GaNaBr₃ (R3̄, No. 148) / HSE06 / theoretical band gap: 3.97 eV